Simulation summary

When LaScFe$_2$Ge$_2$C (Cm, #8) is calculated with DFT (r2SCAN), the C 2p partial density of states at the Fermi level per eV per C atom is 0.041.

When Rb2CuTe2 (C2/m) is calculated with r2SCAN+rVV10, the Cu 3d partial density of states at the Fermi level per eV per Cu atom is 0.23, the Te 5s partial density of states at the Fermi level per eV per Te atom is 0.010 and the Te 5p partial density of states at the Fermi level per eV per Te atom is 0.58.

We ran DFT (r2SCAN) on Pu$_3$Si$_2$ (P2$_1$/c, #14) and found that its Pu 6d partial density of states at the Fermi level per eV per Pu atom is 0.27, its Pu 5f partial density of states at the Fermi level per eV per Pu atom is 1.40 and its Si 3p partial density of states at the Fermi level per eV per Si atom is 0.11.

We ran DFT (r2SCAN) on FeNiAl$_5$ (Amm2, #38) and found that its Fe 3d partial density of states at the Fermi level per eV per Fe atom is 0.58, its Ni 3d partial density of states at the Fermi level per eV per Ni atom is 0.14 and its Al 3p partial density of states at the Fermi level per eV per Al atom is 0.090.

We ran r2SCAN+rVV10 on La2MnSb4 (P-4m2) and found that its La 5d partial density of states at the Fermi level per eV per La atom is 0.22, its La 4f partial density of states at the Fermi level per eV per La atom is 0.087, its Mn 3d partial density of states at the Fermi level per eV per Mn atom is 0.14, its Sb 5s partial density of states at the Fermi level per eV per Sb atom is 0.028 and its Sb 5p partial density of states at the Fermi level per eV per Sb atom is 0.33.

When Sc$_3$Fe (Immm, #71) is calculated with DFT (r2SCAN), the Sc 3d partial density of states at the Fermi level per eV per Sc atom is 0.68 and the Fe 3d partial density of states at the Fermi level per eV per Fe atom is 0.59.

We ran DFT (r2SCAN) on CaCo2P2 (P-3m1) and found that its Ca 3d partial density of states at the Fermi level per eV per Ca atom is 0.29, its Co 3d partial density of states at the Fermi level per eV per Co atom is 1.10 and its P 3p partial density of states at the Fermi level per eV per P atom is 0.33.

We ran DFT (r2SCAN) on Sc$_5$Rh$_4$In (P4/mmm, #123) and found that its Sc 3d partial density of states at the Fermi level per eV per Sc atom is 0.33, its Rh 4d partial density of states at the Fermi level per eV per Rh atom is 0.33, its In 5s partial density of states at the Fermi level per eV per In atom is 0.035 and its In 5p partial density of states at the Fermi level per eV per In atom is 0.43.

We ran r2SCAN+rVV10 on Sr2IrZn (R3m) and found that its Sr 4d partial density of states at the Fermi level per eV per Sr atom is 0.71, its Ir 5d partial density of states at the Fermi level per eV per Ir atom is 0.69 and its Zn 3d partial density of states at the Fermi level per eV per Zn atom is 0.026.

We ran r2SCAN+rVV10 on Ba$_4$Ir$_2$CuZn (P-6m2, #187) and found that its Ba 5d partial density of states at the Fermi level per eV per Ba atom is 0.68, its Ir 5d partial density of states at the Fermi level per eV per Ir atom is 0.52, its Cu 3d partial density of states at the Fermi level per eV per Cu atom is 0.12 and its Zn 3d partial density of states at the Fermi level per eV per Zn atom is 0.020.

When Tl$_2$CoCr$_2$Se$_6$ (C2/m, #12) is calculated with DFT (r2SCAN), the Tl 6s partial density of states at the Fermi level per eV per Tl atom is 0.091, the Tl 6p partial density of states at the Fermi level per eV per Tl atom is 0.029, the Co 3d partial density of states at the Fermi level per eV per Co atom is 0.42, the Cr 3d partial density of states at the Fermi level per eV per Cr atom is 0.17 and the Se 4p partial density of states at the Fermi level per eV per Se atom is 0.40.

When Y4Zn2InAl (R-3m) is calculated with DFT (r2SCAN), the Y 4d partial density of states at the Fermi level per eV per Y atom is 0.92, the Zn 3d partial density of states at the Fermi level per eV per Zn atom is 0.012, the In 5s partial density of states at the Fermi level per eV per In atom is 0.022, the In 5p partial density of states at the Fermi level per eV per In atom is 0.083 and the Al 3p partial density of states at the Fermi level per eV per Al atom is 0.082.

We ran DFT (r2SCAN) on Ba3Pd2Au3 (Cmcm) and found that its Ba 5d partial density of states at the Fermi level per eV per Ba atom is 0.35, its Pd 4d partial density of states at the Fermi level per eV per Pd atom is 0.11 and its Au 5d partial density of states at the Fermi level per eV per Au atom is 0.051.

When FeTi$_6$N$_4$ (Cmcm, #63) is calculated with DFT (r2SCAN), the Fe 3d partial density of states at the Fermi level per eV per Fe atom is 0.73, the Ti 3d partial density of states at the Fermi level per eV per Ti atom is 0.57 and the N 2p partial density of states at the Fermi level per eV per N atom is 0.092.

We ran DFT (r2SCAN) on Sc$_2$MgPt$_4$In (P4/mmm, #123) and found that its Sc 3d partial density of states at the Fermi level per eV per Sc atom is 0.56, its Pt 5d partial density of states at the Fermi level per eV per Pt atom is 0.32, its In 5s partial density of states at the Fermi level per eV per In atom is 0.087 and its In 5p partial density of states at the Fermi level per eV per In atom is 0.37.

We ran DFT (r2SCAN) on LaZrCo (P4/nmm, #129) and found that its La 5d partial density of states at the Fermi level per eV per La atom is 0.87, its La 4f partial density of states at the Fermi level per eV per La atom is 0.090, its Zr 4d partial density of states at the Fermi level per eV per Zr atom is 0.75 and its Co 3d partial density of states at the Fermi level per eV per Co atom is 0.51.

We ran DFT (r2SCAN) on ZrTi$_4$Pd$_5$ (P4/mmm, #123) and found that its Zr 4d partial density of states at the Fermi level per eV per Zr atom is 0.91, its Ti 3d partial density of states at the Fermi level per eV per Ti atom is 1.22 and its Pd 4d partial density of states at the Fermi level per eV per Pd atom is 0.28.

When Y3Rh5Si2 (P4/mbm) is calculated with DFT (r2SCAN), the Y 4d partial density of states at the Fermi level per eV per Y atom is 0.23, the Rh 4d partial density of states at the Fermi level per eV per Rh atom is 0.22 and the Si 3p partial density of states at the Fermi level per eV per Si atom is 0.16.

When Y4PdAg2Al (R-3m) is calculated with DFT (r2SCAN), the Y 4d partial density of states at the Fermi level per eV per Y atom is 0.85, the Pd 4d partial density of states at the Fermi level per eV per Pd atom is 0.13, the Ag 4d partial density of states at the Fermi level per eV per Ag atom is 0.069 and the Al 3p partial density of states at the Fermi level per eV per Al atom is 0.40.

When Sr$_2$Cu$_5$Zn$_4$ (Fmmm, #69) is calculated with DFT (r2SCAN), the Sr 4d partial density of states at the Fermi level per eV per Sr atom is 0.54, the Cu 3d partial density of states at the Fermi level per eV per Cu atom is 0.082 and the Zn 3d partial density of states at the Fermi level per eV per Zn atom is 0.007.

When Y$_6$ZnIn$_2$ (P-62m, #189) is calculated with DFT (r2SCAN), the Y 4d partial density of states at the Fermi level per eV per Y atom is 0.69, the Zn 3d partial density of states at the Fermi level per eV per Zn atom is 0.012, the In 5s partial density of states at the Fermi level per eV per In atom is 0.015 and the In 5p partial density of states at the Fermi level per eV per In atom is 0.29.

We ran r2SCAN+rVV10 on Sr$_3$Pt$_2$Sb$_3$ (Cmcm, #63) and found that its Sr 4d partial density of states at the Fermi level per eV per Sr atom is 0.18, its Pt 5d partial density of states at the Fermi level per eV per Pt atom is 0.26, its Sb 5s partial density of states at the Fermi level per eV per Sb atom is 0.025 and its Sb 5p partial density of states at the Fermi level per eV per Sb atom is 0.31.

When Fr$_2$TaPo$_3$O$_{12}$ (R-3m, #166) is calculated with DFT (r2SCAN), the Ta 5d partial density of states at the Fermi level per eV per Ta atom is 0.12, the Po 6p partial density of states at the Fermi level per eV per Po atom is 0.021 and the O 2p partial density of states at the Fermi level per eV per O atom is 0.18.

We ran DFT (r2SCAN) on Ni$_2$Ge (Pmmn, #59) and found that its Ni 3d partial density of states at the Fermi level per eV per Ni atom is 0.39, its Ge 4s partial density of states at the Fermi level per eV per Ge atom is 0.049 and its Ge 4p partial density of states at the Fermi level per eV per Ge atom is 0.18.

We ran DFT (r2SCAN) on Ni$_3$Ge$_2$S$_2$ (R-3m, #166) and found that its Ni 3d partial density of states at the Fermi level per eV per Ni atom is 0.81, its Ge 4s partial density of states at the Fermi level per eV per Ge atom is 0.16, its Ge 4p partial density of states at the Fermi level per eV per Ge atom is 0.18 and its S 3p partial density of states at the Fermi level per eV per S atom is 0.39.

We ran DFT (r2SCAN) on Sr$_5$Pd$_6$P$_6$ (Pmma, #51) and found that its Sr 4d partial density of states at the Fermi level per eV per Sr atom is 0.22, its Pd 4d partial density of states at the Fermi level per eV per Pd atom is 0.27 and its P 3p partial density of states at the Fermi level per eV per P atom is 0.44.

When Nb3Mo5 (Imm2) is calculated with DFT (r2SCAN), the Nb 4d partial density of states at the Fermi level per eV per Nb atom is 0.39 and the Mo 4d partial density of states at the Fermi level per eV per Mo atom is 0.40.

When HfNb$_2$Se$_6$ (C2/m, #12) is calculated with r2SCAN+rVV10, the Hf 5d partial density of states at the Fermi level per eV per Hf atom is 0.11, the Nb 4d partial density of states at the Fermi level per eV per Nb atom is 0.81 and the Se 4p partial density of states at the Fermi level per eV per Se atom is 0.14.

We ran DFT (r2SCAN) on Ba4NiAu (C2/c) and found that its Ba 5d partial density of states at the Fermi level per eV per Ba atom is 0.95, its Ni 3d partial density of states at the Fermi level per eV per Ni atom is 0.15 and its Au 5d partial density of states at the Fermi level per eV per Au atom is 0.030.

When Cr$_3$Si$_4$ (I4/mmm, #139) is calculated with DFT (r2SCAN), the Cr 3d partial density of states at the Fermi level per eV per Cr atom is 0.75 and the Si 3p partial density of states at the Fermi level per eV per Si atom is 0.047.

We ran DFT (r2SCAN) on La$_2$MgIr$_4$P$_3$ (P-4m2, #115) and found that its La 5d partial density of states at the Fermi level per eV per La atom is 0.40, its La 4f partial density of states at the Fermi level per eV per La atom is 0.085, its Ir 5d partial density of states at the Fermi level per eV per Ir atom is 0.29 and its P 3p partial density of states at the Fermi level per eV per P atom is 0.21.

We ran DFT (r2SCAN) on ZrRhIrSn (F-43m, #216) and found that its Zr 4d partial density of states at the Fermi level per eV per Zr atom is 0.18, its Rh 4d partial density of states at the Fermi level per eV per Rh atom is 0.44, its Ir 5d partial density of states at the Fermi level per eV per Ir atom is 0.37, its Sn 5s partial density of states at the Fermi level per eV per Sn atom is 0.029 and its Sn 5p partial density of states at the Fermi level per eV per Sn atom is 0.16.